According to r2SCAN+rVV10, K2HgZrI6 (space group R3, rhombohedral) has a minimum Zr–I interatomic distance of 2.86 Å, a minimum Hg–I interatomic distance of 3.49 Å and a minimum K–I interatomic distance of 3.50 Å.
According to r2SCAN, Sr2TbRuO6 (space group P21/c) has a minimum Ru–O interatomic distance of 1.96 Å, a minimum Tb–O interatomic distance of 2.23 Å and a minimum Sr–O interatomic distance of 2.53 Å.
At the r2SCAN+U level, BaMo3(BO3)4 (space group C2, monoclinic) shows a minimum B–O interatomic distance of 1.33 Å, a minimum Mo–O interatomic distance of 1.98 Å and a minimum Ba–O interatomic distance of 2.58 Å.
According to r2SCAN+U, KCrH2F6 (space group C2/c, monoclinic) has a minimum H–F interatomic distance of 0.97 Å, a minimum Cr–F interatomic distance of 1.87 Å and a minimum K–F interatomic distance of 2.64 Å.
At the r2SCAN level, Cr3MnPd12 (space group P4/mmm, tetragonal) shows a minimum Cr–Pd interatomic distance of 2.75 Å, a first-neighbor distance r(Pd–Pd) of 2.75 Å and a minimum Mn–Pd interatomic distance of 2.76 Å.
According to r2SCAN+rVV10, CaGe2Br6 (space group C2/m, monoclinic) has a minimum Ge–Br interatomic distance of 2.81 Å and a minimum Ca–Br interatomic distance of 2.87 Å.
At the r2SCAN+U level, NiFe(PO4)2 (space group P21/m) shows a minimum P–O interatomic distance of 1.51 Å, a minimum Ni–O interatomic distance of 1.86 Å and a minimum Fe–O interatomic distance of 1.93 Å.
According to r2SCAN, Mn2RuRh9 (space group P4/mmm, tetragonal) has a first-neighbor distance r(Rh–Rh) of 2.66 Å, a minimum Ru–Rh interatomic distance of 2.66 Å and a minimum Mn–Rh interatomic distance of 2.68 Å.
According to r2SCAN+rVV10, Na4AgBr5 (space group R-3m) has a minimum Ag–Br interatomic distance of 2.89 Å and a minimum Na–Br interatomic distance of 2.94 Å.
According to r2SCAN+rVV10, CsGdBeS3 (space group Cmcm, orthorhombic) has a minimum Be–S interatomic distance of 2.08 Å, a minimum Gd–S interatomic distance of 2.71 Å and a minimum Cs–S interatomic distance of 3.51 Å.
At the r2SCAN level, Y2Cu3Zn2 (space group C2/m, monoclinic) shows a minimum Cu–Zn interatomic distance of 2.49 Å, a first-neighbor distance r(Cu–Cu) of 2.54 Å and a minimum Y–Zn interatomic distance of 2.90 Å.
According to r2SCAN, HfZr2NiAg2Al3 (space group Amm2, orthorhombic) has a minimum Ni–Al interatomic distance of 2.57 Å, a minimum Hf–Ni interatomic distance of 2.60 Å, a minimum Ag–Al interatomic distance of 2.62 Å and a minimum Zr–Ni interatomic distance of 2.65 Å.